With r²SCAN+rVV10, we obtain for a-Ge–As–Se (10 at.% Ge, 17 at.% As and 73 at.% Se) (remark: a learned potential made the glass) a vibrational entropy at 300 K of 5.08 k_B per atom and a phonon zero-point energy of 26.5 meV/atom.
Calculations on CaZn9In2 [R-3m] with r2SCAN yield an energy above the ground-state hull of 88 meV/atom, an atomization energy per atom of 1.79 eV/atom, a N(E_F) of 0.33 per eV per atom, a Sommerfeld constant without mass enhancement of 9.2 mJ/(mol K²) and a density ρ of 6.89 g/cm3.
With PBEsol+DMFT, we obtain for the (100) surface of ErFe2B2 [I4/mmm] (3.6 Å film) a Sommerfeld coefficient γ of 81.20 mJ/(mol K²).
With r2SCAN, we obtain for Zr4ZnAs [P4/mcc] an energy above the ground-state hull of 52 meV/atom, an atomization energy per atom of 5.13 eV/atom, a N(E_F) of 0.76 per eV per atom, a Sommerfeld constant without mass enhancement of 10.74 mJ/(mol K²) and a density ρ of 7.02 g/cm3.
Calculations on Co₇Al [Fm-3m] (+0.75% (001) biaxial strain) with PBEsol+DMFT yield a Sommerfeld coefficient γ of 67.616 mJ/(mol K²).
With r²SCAN, harmonic, at constant volume, we obtain for NaB₆ [Pm-3m] a harmonic heat capacity C_V at 298 K (r2SCAN) of 101.5 J/(mol K).
Calculations on MoFe₂ScN [P4/mmm] with PBEsol+DMFT yield a Sommerfeld coefficient γ of 52.40 mJ/(mol K²).
With PBEsol+DMFT, we obtain for NiCo₂Ge₂ [P-6m2] (remark: not the ground state) a Sommerfeld coefficient γ of 20.945 mJ/(mol K²).
With PBEsol, we obtain for L10 PdCu [P4/mmm] an isotropically averaged linear thermal expansion coefficient (TEC) at 300 K of 12.17 ppm/K, a mean Gruneisen parameter ⟨γ⟩ (300 K) of 2.191, a C_p(300 K) of 49.34 J/(mol K) and an entropy at 298.15 K of 69.76 J/(mol K).
Calculations on CaLa₅Y₄ [P4/mmm] with r2SCAN yield an energy above the ground-state hull of 22 meV/atom, an atomization energy per atom of 3.80 eV/atom, a N(E_F) of 0.93 per eV per atom, a Sommerfeld constant without mass enhancement of 21.9 mJ/(mol K²) and a density ρ of 4.88 g/cm3.
With r2SCAN, we obtain for Nb₁₂PdIn₃ [Pmmm] an energy above the ground-state hull of 46 meV/atom, an atomization energy per atom of 5.61 eV/atom, a N(E_F) of 1.26 per eV per atom, a Sommerfeld constant without mass enhancement of 47.5 mJ/(mol K²) and a density ρ of 8.86 g/cm3.
Calculations on Rh₂CoAl(11-20) surface [P3m1] (4.0 Å thick film) with PBEsol+DMFT yield a Sommerfeld coefficient γ of 64.20 mJ/(mol K²).
Calculations on Cu₃(SeO₃)₂Br₂ [C2/m] with r²SCAN+rVV10 yield a S_vib(50 K) of 49 J/(mol K), a S_vib(100 K) of 126 J/(mol K), a S_vib(200 K) of 254 J/(mol K), a S_vib(298 K) of 350 J/(mol K), a S_vib(600 K) of 549 J/(mol K) and a S_vib(1000 K) of 707 J/(mol K).
With r2SCAN, we obtain for InGa3Al [C2/m] an energy above the ground-state hull of 96 meV/atom, an atomization energy per atom of 2.81 eV/atom, a N(E_F) of 0.35 per eV per atom, a Sommerfeld constant without mass enhancement of 4.10 mJ/(mol K²) and a density ρ of 5.77 g/cm3.
Calculations on VCo2Sn3 [Cmmm] with PBEsol+DMFT yield a Sommerfeld coefficient γ of 41.940 mJ/(mol K²).
Calculations on TlPu₂S₆ [Immm] with r2SCAN yield an energy above the ground-state hull of 0.0 meV/atom, an atomization energy per atom of 4.28 eV/atom, a N(E_F) of 0.37 per eV per atom, a Sommerfeld constant without mass enhancement of 7.92 mJ/(mol K²), a density ρ of 6.55 g/cm3 and a ΔE_f with SOC of -1.342 eV/atom.
When BeO (alpha, P63mc) is measured, the standard entropy is 13.77 J/(mol K) (298.15 K). Calculations on beryllium oxide (BeO) [P4₂/mnm] with PET-OMAD-S (machine-learned potential) yield an entropy at 298.15 K of 15.168 J/(mol K).
Calculations on ScGa₃S₆ [P-31c] with a learned potential, quasi-harmonic to first order, at constant pressure, without any electrons' part, on a structure that the potential relaxed and DFT didn't yield a C_p at 300 K (MLIP) of 222 J/(mol K).
Calculations on HfIrAl [Pnma] with r2SCAN yield an energy above the ground-state hull of 0.0 meV/atom, an atomization energy per atom of 6.71 eV/atom, a N(E_F) of 0.44 per eV per atom, a Sommerfeld constant without mass enhancement of 3.12 mJ/(mol K²), a density ρ of 12.93 g/cm3 and a ΔE_f with SOC of -1.019 eV/atom.
With PBEsol+DMFT, we obtain for TiVP [P-62m] a Sommerfeld coefficient γ of 12.576 mJ/(mol K²).
With r2SCAN, we obtain for YScZr [C2/m] an energy above the ground-state hull of 107 meV/atom, an atomization energy per atom of 4.51 eV/atom, a N(E_F) of 1.11 per eV per atom, a Sommerfeld constant without mass enhancement of 7.83 mJ/(mol K²) and a density ρ of 4.66 g/cm3.
With r²SCAN+rVV10, we obtain for NaAcCu₂Sb₂ [P-3m1] an energy above the ground-state hull of 26 meV/atom, an atomization energy per atom of 3.76 eV/atom, a N(E_F) of 0.10 per eV per atom, a Sommerfeld constant without mass enhancement of 1.44 mJ/(mol K²), a density ρ of 7.04 g/cm3 and a ΔE_f with SOC of -0.623 eV/atom.
Calculations on Y₆As₂PTe₃ [C2/m] with r²SCAN+rVV10 yield an energy above the ground-state hull of 12 meV/atom, an atomization energy per atom of 5.40 eV/atom, a N(E_F) of 0.35 per eV per atom, a Sommerfeld constant without mass enhancement of 10.0 mJ/(mol K²), a density ρ of 5.76 g/cm3 and a ΔE_f with SOC of -1.788 eV/atom.
With PBEsol+DMFT, we obtain for Cu₂V₂Se₃S₃ [Pm] a Sommerfeld coefficient γ of 15.42 mJ/(mol K²).